Simulation summary

Calculations on KAuF5 (space group P-1) with hybrid DFT (HSE06) yield a computed energy band gap of 3.42 eV.